Mn$_3$Si [No. 225]
functional: revPBE+D3
unit cell volume: 171.0 Å³
number of atoms in the cell: 16

CdLa$_2$N$_2$ [No. 139]
functional: PET-MAD-S 1.6 (machine-learned potential)
remark: doubtful: it relaxed to a cell whose proportions differ from the given one's by over 8%
unit cell volume (Z = 2): 201.5 Å³

MnPtGe [Pnma]
functional: DFT (r2SCAN)
unit cell volume (12 atoms): 194.2 Å³
volume per atom: 16.18 Å³

Nb$_2$GeSe [No. 44]
functional: DFT-PBE
unit cell volume (8 atoms): 142.8 Å³